When langasite-type BNGS is calculated with GW (G0W0@r²SCAN), the calculated smallest direct gap is 6.03 eV, the quasiparticle renormalization factor Z at the VBM is 0.77, the quasiparticle weight at the conduction band minimum is 0.81, the calculated band gap including spin-orbit coupling is 5.94 eV and the calculated minimum direct band gap with spin-orbit coupling is 6.03 eV.

When hexagonal CoV4S8 [P63/mmc] is calculated with HSE06 hybrid DFT, the calculated smallest direct gap is 0.80 eV.

When Rb3Cd2Cl2F5 [I4/mmm] is calculated with HSE06 hybrid DFT, the calculated smallest direct gap is 5.34 eV and the calculated band gap including spin-orbit coupling is 5.24 eV.

We ran HSE06 hybrid DFT on C11H13BrN2O [P21] and found that its calculated smallest direct gap is 4.99 eV and its calculated band gap including spin-orbit coupling is 4.92 eV.

When monoclinic Li2EuGeSe2S2 [C2] is calculated with HSE06 hybrid DFT, the calculated smallest direct gap is 2.04 eV.

We ran HSE06 hybrid DFT on G-type cerium disilicate and found that its calculated smallest direct gap is 4.38 eV.

We ran GW (G0W0@r²SCAN) on monoclinic LuTa3O9 [P21/m] and found that its calculated smallest direct gap is 5.42 eV, its quasiparticle renormalization factor Z at the VBM is 0.76, its quasiparticle weight at the conduction band minimum is 0.81, its calculated band gap including spin-orbit coupling is 5.24 eV and its calculated minimum direct band gap with spin-orbit coupling is 5.36 eV.

We ran HSE06 hybrid DFT on trigonal NaTlPuF6 [P-31c] and found that its calculated smallest direct gap is 3.81 eV.